With r2SCAN meta-GGA, we obtain for WC-type TaC in P6̄m2, #187 a volume of the unit cell (2 atoms) of 23.10 Å³. With DFT (PBE), we obtain for HfGe₂SiO₈ in Pmmm, #47 a unit cell volume (Z = 1) of 122.9 Å³. Calculations on SnNa₂I₄ in Cmmm, #65 with DFT (PBEsol) yield a conventional cell volume of 520.8 Å³ and a number of atoms in the cell of 14. With r2SCAN meta-GGA, we obtain for AgAlTe2 in I-42d a cell volume V of 491.2 Å³ and a number of atoms in the cell of 16. With rev-vdW-DF2, we obtain for Al₂InPdBa in I4mm, #107 a cell volume (10 atoms) of 238.2 Å³. Calculations on Zn₂GeO₄ in Cmmm, #65 with HSE06 hybrid DFT yield a volume of the conventional unit cell (14 atoms) of 145.9 Å³. Calculations on SnCs₂H₆ in P3̄m1, #164 with r2SCANh yield a cell volume V of 163.3 Å³ and a number of atoms in the cell of 9. With HSE06 hybrid DFT, we obtain for SnHf₂GeO₈ in I4̄m2, #119 a cell volume (24 atoms) of 292.1 Å³ and a volume per atom of 12.17 Å³. Calculations on BaAu2O4 in I41/a with PET-OMat-S (machine-learned potential) yield a unit cell volume of 447.6 Å³, a number of formula units Z of 4 and a volume per atom of 15.99 Å³. With HSE06 hybrid DFT, we obtain for Hf3TiO8 in I-42m a conventional cell volume (24 atoms) of 261.1 Å³ and a volume per atom of 10.88 Å³. Calculations on InHf₃ in Fmmm, #69 with vdW-DF3-opt1 yield a unit cell volume of 339.6 Å³ and a number of atoms in the cell of 16. Calculations on PtCu3Sn4 in P2/m with DFT (PBEsol) yield a unit cell volume (Z = 1) of 150.2 Å³.